Compound & Space group & Functional & abs(C$_{Q}$) for H [MHz] & Position of the highest-frequency peak in the hydrogen NQR spectrum [MHz] & Main component V$_{zz}$ of the EFG tensor at At [×10²¹ V/m²] & At quadrupolar asymmetry parameter η$_{Q}$ \\
\hline
Ra2HOAt & C2/m & r2SCAN+rVV10 & 0.0050 & 0.0045 & -10.6 & 0.67 \\